* Li2CrBr5 in No. 8: PBEsol net magnetic moment 0.00 μB per formula unit